Crystal  Symmetry  Method  Theoretical band gap [eV]
orthorhombic RuIr  #51  r2SCAN  0.0